Simulation summary

1. Ge4O3F9 [No. 146]: r²SCAN+rVV10 (remark: the magnetic order is undecided) net moment per formula unit 1.00 μB
2. C2H6ClCuN7 [P21/c]: r²SCAN+rVV10 total magnetic moment 0.00 μB per formula unit
3. MgAlSbTe [No. 31]: r²SCAN+rVV10 magnetic moment per formula unit 0.00 μB
4. K2NiAs2 [No. 63]: PBE0 magnetic moment 0.00 μB/formula unit
5. Ba4Sr5Mn8TiO27 [R-3m]: r2SCAN total magnetic moment 0.00 μB/formula unit
6. Pd15Tl4Pb [P4/mmm]: r2SCAN magnetic moment 0.00 μB per formula unit
7. Ba9Ca17PdO27 [No. 156]: PBEsol (remark: the magnetic order is undecided) magnetic moment 2.00 μB/formula unit
8. SrMnAs2O7 [No. 2]: r2SCAN total spin moment 0.00 μB per formula unit